Ba2ZnIn3Al4 in P-4m2 by r2SCAN => magnitude of the Zn quadrupole coupling constant 12.9 MHz, highest ν_NQR(Zn) 3.86 MHz
CaZnFe(AsO4)2(O2) in P-1 by r²SCAN+U => magnitude of the Zn quadrupole coupling constant 26.9 MHz, highest ν_NQR(Zn) 7.14 MHz, electric field gradient V_zz at Fe 9.73 ×10²¹ V/m², EFG asymmetry parameter η at the Fe site 0.52, electric field gradient V_zz at As -9.78 ×10²¹ V/m², EFG asymmetry parameter η at the As site 0.84
RuV3S6 in P6322 by r2SCAN => magnitude of the S quadrupole coupling constant 6.72 MHz, highest ν_NQR(S) 3.43 MHz
Na2BaCaCl6 in R3 by r²SCAN+rVV10 => magnitude of the Ca quadrupole coupling constant 0.292 MHz, highest ν_NQR(Ca) 0.063 MHz
CsSbF6 in R-3 by r2SCAN => magnitude of the Sb quadrupole coupling constant 17.5 MHz, highest ν_NQR(Sb) 5.25 MHz, electric field gradient V_zz at F 15.3 ×10²¹ V/m², EFG asymmetry parameter η at the F site 0.06
TiTa2Pt in P42/mmc by r2SCAN => magnitude of the Ta quadrupole coupling constant 1114 MHz, highest ν_NQR(Ta) 235 MHz
Nb8Fe2PdSb4 in I-42m by r2SCAN => magnitude of the Sb quadrupole coupling constant 64.7 MHz, highest ν_NQR(Sb) 19.3 MHz
Cs2RbMnH6 in I4/mmm by r2SCAN => magnitude of the Rb quadrupole coupling constant 7.74 MHz, highest ν_NQR(Rb) 3.87 MHz, electric field gradient V_zz at Mn -0.54 ×10²¹ V/m², EFG asymmetry parameter η at the Mn site 0.00, magnitude of the Mn quadrupole coupling constant 4.32 MHz, highest ν_NQR(Mn) 1.30 MHz
CuScS2 in C2/m by r2SCAN => magnitude of the Sc quadrupole coupling constant 2.29 MHz, highest ν_NQR(Sc) 0.468 MHz
KBiHgSe3 in P21/m by r²SCAN+rVV10 => magnitude of the Bi quadrupole coupling constant 173 MHz, highest ν_NQR(Bi) 28.8 MHz
Zr3Tc2Al in P4/mmm by r2SCAN => magnitude of the Al quadrupole coupling constant 1.67 MHz, highest ν_NQR(Al) 0.501 MHz
Zr6Ni2N in C2/m by r2SCAN => magnitude of the N quadrupole coupling constant 0.183 MHz, highest ν_NQR(N) 0.172 MHz